{"formula": "PrCd(110)/BP(110) interface", "xc": "r²SCAN+rVV10 with HSE06 band edges", "remark": "this method failed a lab check: a barrier's change between two metals on one substrate; 4f levels left out", "Schottky barrier Φn [eV]": 1.30, "Schottky barrier Φp [eV]": 0.649}
{"formula": "Ba5MgSTe5", "sg": "Cm", "xc": "r²SCANh", "computed bandgap energy [eV]": 2.4}
{"formula": "Os2U2Zn", "sg": "Immm", "xc": "r2SCAN", "resistivity–mean free path product along the worst axis [×10⁻¹⁶ Ω m²]": 14.7, "transport spin polarization Pt [%]": -9}
{"formula": "copper gallium telluride (CuGaTe2)", "sg": "Pm", "case": "(001) plane strained biaxially by +1.6%", "xc": "PBEsol+D3(BJ)", "average DOS within approximately ±0.2 eV of the Fermi level [states/eV per atom]": 0.042}
{"formula": "AsBaBiO6Sr", "sg": "R3", "xc": "TASK", "mh* (harmonic average over directions) [m0]": 0.874}
{"formula": "C6H11N7O4", "sg": "P-1", "xc": "HSE06", "computed smallest valence-to-conduction band separation at the same k-point [eV]": 3.83, "computed Eg (with SOC) [eV]": 3.71}
{"formula": "CaCu2Zn3", "sg": "P6/mmm", "xc": "r2SCAN", "minimum Cu–Zn interatomic distance [Å]": 2.54, "minimum Ca–Cu interatomic distance [Å]": 3.01}
{"formula": "Tl2PuO2F4", "sg": "C2/m", "xc": "r²SCAN+U", "distance to the convex hull [meV per atom]": 88, "density [g/cc]": 7.89}
{"formula": "BaBiCu2Sb", "sg": "P4/nmm", "xc": "r²SCAN+rVV10", "elastic constant C11 [GPa]": 91.7, "elastic constant C12 [GPa]": 51.5, "elastic constant C13 [GPa]": 46.5, "elastic constant C33 [GPa]": 93.8, "elastic constant C44 [GPa]": 33.1, "elastic constant C66 [GPa]": 36.0}
{"formula": "wurtzite cadmium telluride", "sg": "P63mc", "case": "H interstitial", "xc": "r²SCAN+rVV10 with HSE06 band edges", "transition level (+1/-1) above Ev [eV]": 1.07, "transition level (+1/-1) below Ec [eV]": 0.54}
{"formula": "MoP(0001)/SnWO4(010) interface", "xc": "r²SCAN+rVV10 with HSE06 band edges", "remark": "this method failed a lab check: a barrier's change between two metals on one substrate", "Schottky barrier Φn [eV]": 0.11, "Schottky barrier Φp [eV]": 1.67}
{"formula": "Cu3MoS4", "sg": "P-43m", "case": "using the MoCu3Se4 cell parameters", "xc": "r2SCAN", "net magnetization [Bohr magnetons per atom]": 0.1}
{"formula": "CuInSTe", "sg": "I212121", "xc": "r2SCAN", "remark": "without LO-TO splitting", "highest optical phonon frequency at Γ [cm-1]": 275}
{"formula": "BH6KN2", "sg": "P21", "xc": "r²SCAN+rVV10", "elastic constant C46 [GPa]": -1.8}
{"formula": "Al2As5In3", "sg": "R3m", "xc": "HSE06", "computed smallest valence-to-conduction band gap at the same k-point [eV]": 1.111, "median optical transition energy [eV]": 4.593}
{"formula": "amorphous indium-gallium-zinc-oxygen (14.3 at.% In, 14.3 at.% Ga, 14.3 at.% Zn and 57.1 at.% O)", "case": "P substitutional on O, site-averaged", "xc": "HSE06", "remark": "this method missed its lab check; a learned potential made the glass; often inside a band", "E_vert(0→-1) referenced to the valence band maximum [eV]": 3.04, "E_CBM − ε_vert(0→-1) [eV]": -0.35}
{"formula": "paracelsian-type Ga2O8Si2Sr", "case": "O vacancy, reduced coordinates (0.01, 0.07, 0.31), position 4e", "xc": "r²SCAN with HSE06 band edges", "remark": "further charges may be stable", "transition level (+2/0) above Ev [eV]": 2.69, "transition level (+2/0) below Ec [eV]": 3.28}
{"formula": "B3N2P", "sg": "I-4m2", "case": "at 20 GPa", "xc": "DD-RSH-CAM", "computed smallest valence-to-conduction band gap at the same k-point [eV]": 2.577}
{"formula": "C15 TaV2", "sg": "Fd-3m", "xc": "r2SCAN", "400–700 nm absorption cross section per volume of a sphere in water in the small-particle limit [μm²/μm³]": 9.2, "700–1350 nm absorption cross section per volume of a sphere in water in the small-particle limit [μm²/μm³]": 3.2}
{"formula": "Sr2Sn(Se4)(OH)6·6H2O", "sg": "P-1", "xc": "r²SCAN+rVV10 shifted to the HSE06 gap", "long-wavelength limit of the optical refractive index n∞": 1.93, "ion-clamped dielectric constant": 3.71, "index of refraction n for 589 nm light": 2.02, "birefringence Δn at long wavelengths": 0.389, "birefringence Δn at 589 nm": 0.564, "E_onset (direct absorption, α = 1/μm) [eV]": 2.51}
{"formula": "CrGaRu2", "sg": "Fm-3m", "xc": "r2SCAN", "net magnetization [Bohr magnetons per atom]": 0.0}
{"formula": "MnPt2Zr", "sg": "I-4m2", "xc": "r2SCAN", "volume magnetization μ0M [T]": 0.68, "spin polarization at the Fermi level [%]": -34}
{"formula": "As2K6Pt", "sg": "R-3m", "xc": "r²SCAN+rVV10", "volume [Å³ per atom]": 31}
{"formula": "Al4HfRh5", "sg": "P4/mmm", "xc": "r2SCAN", "unscreened Drude plasma energy [eV]": 4.39, "lowest bulk plasmon energy [eV]": 20.23, "quasi-static Q_LSPR (−ε1/ε2) at 633 nm": 0.07, "total solar absorptance of an opaque surface [%]": 45, "visible light transmittance of a 10 nm film [%]": 30, "width of the hyperbolic frequency range [eV]": 0.00}
{"formula": "Fe4As5O13", "sg": "P-1", "xc": "r²SCAN+U", "opposite-spin valence band edge below the VBM [eV]": 0.58, "width of the fully spin-polarized energy window above the CBM [eV]": 0.20}
{"formula": "AsAuK2S4", "sg": "P21/m", "xc": "r²SCAN+rVV10", "distance to the convex hull [meV per atom]": 0.0, "E_coh [eV/atom]": 3.38, "density [g/cc]": 3.79, "DFT+SOC formation energy [eV/atom]": -0.749}
{"formula": "Ga4GeSb2Te", "sg": "I-42m", "xc": "r²SCAN+rVV10 and r²SCAN", "remark": "signs depend on the cell's orientation", "piezoelectric stress coefficient e14 [C/m²]": 0.28, "piezoelectric stress coefficient e36 [C/m²]": 0.30}
{"formula": "BaTe2", "sg": "I4/mcm", "xc": "HSE06", "computed smallest valence-to-conduction band separation at the same k-point [eV]": 1.95, "computed Eg (with SOC) [eV]": 1.06, "computed min. direct gap (incl. SOC) [eV]": 1.86}
{"formula": "TlHSe", "sg": "I4mm", "xc": "vdW-DF2", "lowest zone-center optical phonon frequency (negative if imaginary) [cm-1]": -64.91}
{"formula": "germanium-I", "case": "complex of Ga on a lattice site and Ga on a lattice site", "xc": "HSE06", "remark": "shallow levels aren't counted", "highest stable charge state [e]": 0}
{"formula": "C18H18Br2N2", "sg": "P21/c", "case": "N vacancy", "xc": "HSE06", "donor level (+1/0) above Ev [eV]": 1.06, "donor level (+1/0) below Ec [eV]": 3.09}
{"formula": "LaMnSb2", "sg": "P4/nmm", "xc": "r²SCAN+rVV10", "volume [Å³ per atom]": 26}